With r2SCAN + spin-orbit coupling, we obtain for CuSbOSe [Pmc2$_1$] a valence spin splitting of 0.00 meV, a conduction spin splitting of 5 meV and a conduction spin splitting coefficient α of 0.19 eV Å. Calculations on CuBrCl$_4$ [C2/c] with r2SCAN+rVV10 shifted to the HSE06 gap yield a computed onset above band gap of 0.07 eV and an onset of direct absorption at 10 per μm of 1.42 eV. Calculations on AgAuAl$_2$Te$_4$ [I$\bar{4}$2m] with r2SCAN+rVV10 yield a shear modulus of 16.7 GPa, a Young's modulus of 45.4 GPa, a Poisson ratio of 0.36, a density of 6.03 g/cm³, a hydrostatic bulk modulus of 54.5 GPa and a universal anisotropy index of 0.72. With r2SCAN+rVV10 with HSE06 band edges, we obtain for hydrogen at an interstitial site in AgAuTeSe$_3$ [P2$_1$/m] a transition level above valence band (+1/0) of 0.20 eV and a transition level below conduction band (+1/0) of 0.02 eV.